- TlSe-type InTlS2: r2SCAN+rVV10 electrons per atom (filled shells, S 3p) 4.6, band centre from the valence band top (filled shells, S 3p) -2.52 eV